BaCaH2O2At2 (Cm) by HSE06 => unit cell volume (16 atoms) 414.6 Å³
NiBO3 (R-3c) by r2SCAN+rVV10 => unit cell volume (hexagonal axes) 244.8 Å³, number of atoms in the cell 30
CdMgGe (F-43m) by r2SCAN => unit cell volume (12 atoms) 263.9 Å³
orthorhombic PdS2 by r2SCAN+rVV10 => unit cell volume 228.8 Å³, number of formula units Z 4, volume per atom 19.06 Å³
ordered K1.5Li0.5SO4 (P-3m1) by r2SCAN => unit cell volume 191.5 Å³, number of atoms in the cell 14, volume per atom 13.68 Å³
Zn5Ag (I4/mcm) by PBEsol => unit cell volume (Z = 4) 381.7 Å³
Cu2OS (P2_1/m) by PBEsol => unit cell volume (8 atoms) 90.32 Å³
CaIn3 (Pm-3m) by PET-OMat-S (machine-learned potential) => unit cell volume (4 atoms) 106.2 Å³, volume per atom 26.55 Å³
CuSiO3·H2O (R-3) by r2SCANh => unit cell volume (hexagonal axes, Z = 18) 1420 Å³
Cu2TeI4 (I4/m) by r2SCAN+rVV10 => unit cell volume 446.2 Å³, number of atoms in the cell 14
Au5Ba2Ge (Imm2) by r2SCAN => unit cell volume (Z = 2) 439.5 Å³
Sc4Ti2N (I4/mmm) by PBEsol => unit cell volume (Z = 2) 275.5 Å³
As2SeTe2 (R3m) by PBE+D3(BJ) => unit cell volume (hexagonal axes, Z = 3) 377.6 Å³
FeLaSi (P4/nmm) by r2SCAN => unit cell volume 123.8 Å³, number of atoms in the cell 6
AlAg2Ti (Fm-3m) by vdW-DF2 => unit cell volume (16 atoms) 287.8 Å³, volume per atom 17.99 Å³
ZnTiZr4 (P4/mmm) by r2SCAN => unit cell volume 124.4 Å³, number of formula units Z 1